Simulation summary

HSE predicts that VMoSi4C6 (space group P3m1, No. 156) has a unit-cell volume of 130.1 Å³, a number of formula units Z of 1 and a volume per atom of 10.84 Å³.
r²SCAN predicts that NiGaO(AsO4) (space group C2/c, No. 15) has a unit-cell volume of 363.5 Å³, a number of atoms in the cell of 32 and a volume per atom of 11.36 Å³.
r2SCAN+rVV10 gives AcBiOTe2 (space group R-3m, No. 166) a unit-cell volume (hexagonal axes, 30 atoms) of 899.1 Å³.
r2SCAN+rVV10 gives CuGePS (space group Pca21, No. 29) a unit-cell volume (16 atoms) of 296.3 Å³.
r2SCAN+rVV10 gives BaCuNpSe3 (space group P21/m, No. 11) a unit-cell volume of 318.4 Å³, a number of formula units Z of 2 and a volume per atom of 26.53 Å³.
r²SCAN gives gallium antimonide a unit-cell volume of 231.0 Å³ and a number of atoms in the cell of 8.
r²SCAN gives Li4PdPt2O8 (space group C2/m, No. 12) a unit-cell volume (Z = 2) of 313.5 Å³.
r²SCAN predicts that elpasolite Cs2NaBiF6 (space group Fm-3m) has a unit-cell volume (40 atoms) of 768.0 Å³.
HSE06+D3(BJ) predicts that AuSeCl (space group P-1, No. 2) has a unit-cell volume (Z = 2) of 153.2 Å³ and a volume per atom of 25.53 Å³.
r2SCANh gives Mg24PN15 (space group C2, No. 5) a unit-cell volume (80 atoms) of 1014 Å³.
MACE-MPA-0 (machine-learned potential) predicts that TaNbV2C3 (space group R3m, No. 160) has a unit-cell volume (hexagonal axes) of 236.4 Å³, a number of atoms in the cell of 21 and a volume per atom of 11.26 Å³.
r2SCAN+rVV10 predicts that RbHO (space group Cmc21, No. 36) has a unit-cell volume (Z = 4) of 182.6 Å³.
r²SCAN predicts that SrUO4 (space group R-3m) has a unit-cell volume (hexagonal axes) of 247.0 Å³ and a number of formula units Z of 3.
r²SCAN gives SmIrIn (space group P-62m, No. 189) a unit-cell volume (9 atoms) of 197.1 Å³.
r²SCAN gives Re4Os2BeB2 (space group Pbcn, No. 60) a unit-cell volume (Z = 4) of 417.2 Å³.
TM predicts that Mn2P (space group P63/mmc) has a unit-cell volume (6 atoms) of 66.26 Å³.
MACE-MPA-0 (machine-learned potential) predicts that Sr2ZrTiO6 (space group P4mm) has a unit-cell volume of 137.7 Å³ and a number of formula units Z of 1.
optB86b-vdW predicts that 2H-tungsten diselenide has a unit-cell volume of 123.8 Å³ and a number of formula units Z of 2.
vdW-DF3-opt2 gives La2TeI2 (space group R-3m, No. 166) a unit-cell volume (hexagonal axes, 15 atoms) of 567.6 Å³.
LDA predicts that trigonal tellurium (space group P3121, No. 152) has a unit-cell volume (3 atoms) of 96.29 Å³.
GFN1-xTB (tight binding) gives hcp copper a unit-cell volume of 28.00 Å³ and a number of atoms in the cell of 2.
r²SCAN predicts that LaAg3Zn2 (space group P6/mmm, No. 191) has a unit-cell volume (Z = 1) of 119.8 Å³.
r²SCAN predicts that Ca11Mn2N10 (space group Cm, No. 8) has a unit-cell volume (Z = 2) of 808.7 Å³.
r2SCAN+U+rVV10 gives K2Co2Cl7 (space group P21, No. 4) a unit-cell volume of 588.7 Å³, a number of formula units Z of 2 and a volume per atom of 26.76 Å³.